Simulation summary

| Crystal | Space group | System | Method | Remark | Result |
|---|---|---|---|---|---|
| Sr2NiZn3 | Pmm2 | - | DFT-r2SCAN | - | 400–700 nm absorption cross section per volume of a sphere in water in the small-particle limit 25 μm²/μm³; 700–1350 nm absorption cross section per volume of a sphere in water in the small-particle limit 7.3 μm²/μm³ |
| CsHF₂ | #194 | - | DFT-PBEsol | - | Voigt–Reuss–Hill shear modulus 2.53 GPa; Hill Young's modulus E_H 7.23 GPa; elastic constant C11 22.64 GPa; elastic constant C12 13.77 GPa; elastic constant C13 14.08 GPa |
| C | #166 | n-type carriers | HSE06 with spin–orbit coupling | - | peak thermoelectric power factor per relaxation time at 300 K 7.3 ×10¹⁰ W/(m K² s); peak thermoelectric power factor per relaxation time at 600 K 13 ×10¹⁰ W/(m K² s); peak thermoelectric power factor per relaxation time at 900 K 23 ×10¹⁰ W/(m K² s) |
| SnGe3Si6 | R3m | - | DFT (LDA) | - | computed E_gap 0.00 eV |
| La2HfSe5 | Pnma | at 300 K | DFT-r2SCAN | - | median mean free path Λ of thermal energy carriers 16 nm; κ-weighted median phonon speed 1.9 km s⁻¹; median relaxation time of heat-carrying phonons 7.5 ps |
| PbCl2-type BaF₂ | - | Hᵢ center, at the chemical potential limit most favorable to the defect | r²SCAN with HSE06 band edges | - | formation energy (E_F = E_g/2) 1.46 eV |
| Ca₃MgNp₂N₆ | #12 | - | DFT-HSE06 | - | computed min. direct gap 1.70 eV |
| HfAgCuIn(110) surface | #216 | 13.8 Å thin film | DFT-HSE06 | doubtful: it includes the strain energy of another functional's geometry | surface energy 1.27 J/m2 |